Calculated properties

- NaBaAgSnSe4 (No. 82): PBEsol unit cell volume 450.2 Å³, number of formula units Z 2, volume per atom 28.13 Å³
- MgIn2SnBr6 (No. 146): r2SCAN+rVV10 unit cell volume (hexagonal axes) 966.0 Å³, number of atoms in the cell 30
- NiZnAl4 (No. 97): r2SCAN unit cell volume (Z = 2) 173.8 Å³
- In2GaAlSb4 (No. 25): PBE unit cell volume 267.9 Å³, number of formula units Z 1
- full-Heusler Ru2VSi: optB86b-vdW unit cell volume 205.9 Å³, number of atoms in the cell 16, volume per atom 12.87 Å³
- Fe2Co (No. 164): r2SCAN unit cell volume 68.52 Å³, number of atoms in the cell 6
- MgCdZnTe3 (No. 44): PBEsol unit cell volume (12 atoms) 380.8 Å³, volume per atom 31.74 Å³
- CsCl-type BaS: HSE06 unit cell volume 55.75 Å³, number of formula units Z 1
- Hf2In3 (No. 83): r2SCAN unit cell volume (10 atoms) 216.3 Å³
- IrCu2Al4 (No. 65): OFR2 unit cell volume (Z = 2) 199.1 Å³, volume per atom 14.22 Å³
- Ti2VW (No. 225): PBEsol unit cell volume 244.1 Å³, number of atoms in the cell 16
- Rh2HfGe (No. 63): r2SCAN unit cell volume 252.6 Å³, number of atoms in the cell 16
- MgCd2Se3 (No. 164): PET-OMAD-S (machine-learned potential) unit cell volume (6 atoms) 130.1 Å³, volume per atom 21.68 Å³
- Cu7PdSb8F48 (No. 12): r2SCAN unit cell volume 4081 Å³, number of formula units Z 4
- Mg3CdIn8S16 (P2/m): r2SCAN+rVV10 unit cell volume (28 atoms) 623.0 Å³
- orthorhombic Li2Te2O5: r2SCAN unit cell volume 1038 Å³, number of formula units Z 8
- Tl2PbSnF6 (P4/mmm): SevenNet-0 (machine-learned potential) unit cell volume (10 atoms) 218.2 Å³, volume per atom 21.82 Å³
- orthorhombic tridymite (SiO2) (C2221): PBE unit cell volume 377.4 Å³, number of atoms in the cell 24
- K5H4F (R-3m): PET-MAD-S 1.6 (machine-learned potential) unit cell volume (hexagonal axes, Z = 3) 642.9 Å³
- LiPbIrH6 (No. 216): SevenNet-0 (machine-learned potential) unit cell volume (36 atoms) 370.5 Å³
- Ta5Nb5Si6 (I-4): MACE-MPA-0 (machine-learned potential) unit cell volume 511.3 Å³, number of formula units Z 2
- SrIn2Ag (No. 123): PBE unit cell volume 107.3 Å³, number of atoms in the cell 4
- Ti4ZnN2 (Cmcm): r2SCAN unit cell volume (Z = 4) 343.3 Å³, volume per atom 12.26 Å³
- 3C-GeC: PBE+D3 unit cell volume 97.35 Å³, number of formula units Z 4, volume per atom 12.17 Å³